BaAg2Sn (R-3m) by PBEsol → unit cell volume (hexagonal axes) 329.4 Å³, number of atoms in the cell 12